Computed values

Task: estimate the HSEsol result for Ag2TeS3 in Cc.
Answer: unit cell volume 545.5 Å³, number of formula units Z 4 and volume per atom 22.73 Å³

Q: What does WC give for NaLaSe2 in R-3m?
A: The unit cell volume (hexagonal axes, Z = 3) is 335.5 Å³ and the volume per atom is 27.96 Å³.

Q: What does DFT (r2SCAN) give for ordered MoAs0.75P0.25 in Pm?
A: The unit cell volume (8 atoms) is 126.7 Å³.

Task: estimate the DFT (r2SCAN) result for Te2SO7 in Pmn21.
Answer: unit cell volume 286.2 Å³, number of formula units Z 2 and volume per atom 14.31 Å³

Q: What does PET-OMat-S (machine-learned potential) give for HfTiRuCo in P4mm?
A: The unit cell volume (Z = 1) is 60.92 Å³.

Q: What does PBE+U give for BaYNiO4 in Pnma?
A: The unit cell volume (28 atoms) is 376.9 Å³.

Q: What does hybrid DFT (HSE06) give for ZnB2SiO6 in R-3?
A: The unit cell volume (hexagonal axes, 30 atoms) is 247.4 Å³.

Task: estimate the DFT (PBEsol) result for Cd2TlPN4 in Pmn21.
Answer: unit cell volume (16 atoms) 219.2 Å³

Q: What does MACE-MPA-0 (machine-learned potential) give for Mn3Si in Pm-3n?
A: The unit cell volume is 88.97 Å³ and the number of atoms in the cell is 8.

Q: What does r²SCAN+U give for Ba2CeCrO6 in I4/mmm?
A: The unit cell volume is 288.6 Å³ and the number of atoms in the cell is 20.

Q: What does hybrid DFT (HSE06) give for TaPd2Ni in I4/mmm?
A: The unit cell volume (Z = 2) is 113.0 Å³.

Q: What does r²SCAN+U+rVV10 give for Rb3Mo2HBr8 in Cm?
A: The unit cell volume (28 atoms) is 862.7 Å³ and the volume per atom is 30.81 Å³.

Task: estimate the DFT (r2SCAN) result for calcite-type MnCO3.
Answer: unit cell volume (hexagonal axes) 307.2 Å³ and number of atoms in the cell 30

Q: What does SevenNet-0 (machine-learned potential) give for CrCu2ZnN in P4/mmm?
A: The unit cell volume is 58.83 Å³ and the number of atoms in the cell is 5.

Task: estimate the DFT (r2SCAN) result for GeSi9C10 in Pmm2.
Answer: unit cell volume 209.6 Å³ and number of formula units Z 1

Q: What does DFT (PBEsol) give for PbSiGe2 in Amm2?
A: The unit cell volume (16 atoms) is 415.3 Å³.

Q: What does DFT (PBE) give for BaAu5 in P6/mmm?
A: The unit cell volume is 137.0 Å³ and the number of atoms in the cell is 6.

Task: estimate the r²SCAN-L result for Co3Ni in P-6m2.
Answer: unit cell volume (4 atoms) 42.69 Å³ and volume per atom 10.67 Å³

Q: What does DFT (r2SCAN) give for TiMo in Cmmm?
A: The unit cell volume is 63.41 Å³ and the number of atoms in the cell is 4.

Task: estimate the DFT (PBEsol) result for ordered Ge0.5Si0.5O2 in Pc.
Answer: unit cell volume (12 atoms) 184.0 Å³

Q: What does rVV10 give for C20H20F6O4PS12 in P-1?
A: The unit cell volume (Z = 1) is 739.8 Å³.

Q: What does DFT (r2SCAN) give for NbRu4Mo5 in P4/mmm?
A: The unit cell volume is 152.7 Å³, the number of formula units Z is 1 and the volume per atom is 15.27 Å³.

Task: estimate the MACE-MPA-0 (machine-learned potential) result for IrPdSi2 in Pmn21.
Answer: unit cell volume (8 atoms) 117.3 Å³

Q: What does r²SCAN+rVV10 give for Ca2RhH6 in Fm-3m?
A: The unit cell volume is 365.8 Å³, the number of formula units Z is 4 and the volume per atom is 10.16 Å³.